Simulation summary

compound; space group; system; theory; Sommerfeld coefficient γ [mJ/(mol K²)]
MoAg3S4; Fmm2; -; PBEsol+DMFT; 14.592
TaIrRhZn; I-4m2; +1.5% uniaxial strain along [001]; PBEsol+DMFT; 2.948
tetragonal AgTiZr(110) slab; P4/nmm, no. 129; 9.8 Å film; PBEsol+DMFT; 11.670
tetragonal FeMnGe₂; P4/mmm, no. 123; -1.5% biaxial strain in the (100) plane; PBEsol+DMFT; 14.680
orthorhombic Ti₂ZrO; Cmmm, no. 65; -; PBEsol+DMFT; 7.764
tetragonal Ni₅Co; P4/mmm, no. 123; -; PBEsol+DMFT; 124.56
tetragonal CuPdAsS; P4/nmm, no. 129; -; PBEsol+DMFT; 3.552
monoclinic W₂NbZrC₂; Pm, no. 6; -; PBEsol+DMFT; 6.072
tetragonal NiLaCa₂Sr; P4/mmm, no. 123; -; PBEsol+DMFT; 7.200
LaZrCo2Si2; P-3m1; -; PBEsol+DMFT; 15.600
monoclinic Bi₂PtPdO₈; P2/m, no. 10; -; PBEsol+DMFT; 11.90
monoclinic Ga₂RuMg(010) slab; P2₁/c, no. 14; 11.1 Å film; PBEsol+DMFT; 7.456
rhombohedral Al₃Ni₂CoPt₂; R3m, no. 160; -; PBEsol+DMFT; 108.08
tetragonal MnWTa₂(110) slab; P4/mmm, no. 123; 4.4 Å film; PBEsol+DMFT; 24.128
hexagonal RuHfC; P-62m, no. 189; -; PBEsol+DMFT; 3.621
V3N; P6322; -; PBEsol+DMFT; 17.008
trigonal Sn₂NbS₂Se₄; P3m1, no. 156; -2.4% biaxial strain in the (0001) plane; PBEsol+DMFT; 12.519
tetragonal ZnTiMg; P4/nmm, no. 129; on the lattice of MgHfZn; PBEsol+DMFT; 6.042
tetragonal In₂AuTi₃; P4/mmm, no. 123; -; PBEsol+DMFT; 19.710
La2Ni2Au; Cmmm; -2.4% biaxial strain in the (001) plane; PBEsol+DMFT; 11.545
hexagonal Hg₃Ni₂Zr; P6/mmm, no. 191; -; PBEsol+DMFT; 11.922
tetragonal AlCr; P4/nmm, no. 129; -; PBEsol+DMFT; 2.802
monoclinic Sn₂Ga₂Co₃; C2/m, no. 12; -; PBEsol+DMFT; 22.008
orthorhombic AlFeCr₂; Pmmm, no. 47; +2.4% biaxial strain in the (001) plane, other dimensions held; PBEsol+DMFT; 21.564